Calculations on BaCaFeN2 [C2/m] (at 300 K) with r2SCAN yield a lattice thermal conductivity of 6.2 W/(m K), an isotopically pure lattice thermal conductivity of 6.2 W/(m K), a lattice thermal conductivity in 100 nm grains of 3.5 W/(m K), a lattice thermal diffusivity of 3.5 mm²/s, an isochoric heat capacity of 1.78 MJ/(m³ K) and a heat capacity weighted anharmonic linewidth percent of frequency of 1.9.
With HSE06+D3, we obtain for zinc blende BAs a net magnetic moment of 0.0 μB per atom.
Calculations on KAsH2 [Pmmn] with HSE06 yield a calculated least direct gap of 2.52 eV and a calculated band gap with spin-orbit coupling of 2.53 eV.
Calculations on w-BN [P63mc] with r2SCAN (remark: signs depend on the cell's orientation) yield a piezoelectric stress coefficient (e15) of 0.41 C/m², a piezoelectric stress coefficient (e31) of 0.45 C/m² and a piezoelectric stress coefficient (e33) of -1.21 C/m².
Calculations on Dy6Ni2Pb [Immm] with r2SCAN, from the optical spectrum yield a plasma energy of the free electrons of 1.80 eV.
With r2SCAN+rVV10 with HSE06 band edges, we obtain for a nitrogen dopant on a tellurium site in Cu2CdGeTe2Se2 [Fmm2] (in the growth that favours it most) a formation energy with Fermi level in mid gap of 2.54 eV.
Calculations on KVBrCl4 [C2/m] with r2SCAN+U+rVV10 yield an effective density of valence states at 300 K of 2.2e+20 per cm³, a distance to the next valence band of its spin of 0.04 eV and a distance to the valence top of the other spin of 0.41 eV.
With PBEsol, we obtain for Al2Ga2P2NSb [Pmm2] a lowest optical phonon at the zone centre (negative if imaginary) of 64.61 cm⁻¹.
With r2SCAN, we obtain for TiTa3Si2C6 [P3m1] a volume of 13 Å³ per atom.
Calculations on Sc3ZrP3 [P2_13] with r2SCAN yield an absorption of a small sphere in water (400 to 700 nm) of 18 μm²/μm³ and an absorption of a small sphere in water (700 to 1350 nm) of 7.0 μm²/μm³.
With r2SCAN+rVV10, we obtain for non-crystalline antimony-selenium (40 at.% Sb and 60 at.% Se) (remark: a learned potential made the glass; this method failed its lab check; its conductivities tend to be low) a Allen-Feldman thermal conductivity (100 K) of 0.160 W/(m K), a Allen-Feldman thermal conductivity (150 K) of 0.172 W/(m K), a Allen-Feldman thermal conductivity (200 K) of 0.177 W/(m K), a Allen-Feldman thermal conductivity (250 K) of 0.179 W/(m K), a Allen-Feldman thermal conductivity (400 K) of 0.182 W/(m K) and a Allen-Feldman thermal conductivity (500 K) of 0.183 W/(m K).
With rVV10, we obtain for tetradymite-type Bi2Te2Se [R-3m] (+1.5% uniaxial strain along [1-100]) a volume of 34 Å³ per atom.
With r2SCAN, we obtain for NaBa4B10O18BrF2 [P2_1/c] an electron density of states mass of 0.80 m_e, an effective density of conduction states at 300 K of 1.8e+19 per cm³, a distance to the next conduction band of 0.25 eV, a hole mass of 11 m_e, a hole density of states mass of 6.9 m_e and an effective density of valence states at 300 K of 4.6e+20 per cm³.
Calculations on RuCo7 [Pmmm] with BLYP (remark: doubtful: it includes the strain energy of another functional's geometry) yield a formation energy of 0.1 eV per atom.
With r2SCAN, we obtain for Sc2WN4 [Imma] a density of 6.31 g/cm³ and a cohesive energy of 6.46 eV/atom.
Calculations on beta-GaS [P63/mmc] (-0.75% uniaxial strain along [0001]) with PBEsol on HSE06 bands with spin–orbit coupling yield an electron mobility at 300 K (mean over directions) of 47.39 cm²/(V s), an electron mobility at 300 K (along the stress) of 32.31 cm²/(V s), an electron mobility at 300 K (across the stress, on average) of 54.93 cm²/(V s), a hole mobility at 300 K (mean over directions) of 73.93 cm²/(V s), a hole mobility at 300 K (along the stress) of 173.1 cm²/(V s) and a hole mobility at 300 K (across the stress, on average) of 24.34 cm²/(V s). In the lab, unstrained GaS (P63/mmc) shows an electron mobility of 12 cm²/(V s) (Hall mobility) and a hole mobility of 80 cm²/(V s).